Simulation summary

Ba3PbZrO7 (I4mm) by r2SCAN (remark: no self-trapped carrier was found) => self-trapping energy E_ST for electrons 0.00 eV
W2MgRb4O6F6 (No. 166) by r2SCAN => self-trapping energy E_ST for electrons 0.82 eV, depth of the electron polaron state below the conduction band minimum 2.00 eV, E_ST (electron localised on a metal or metalloid) 0.82 eV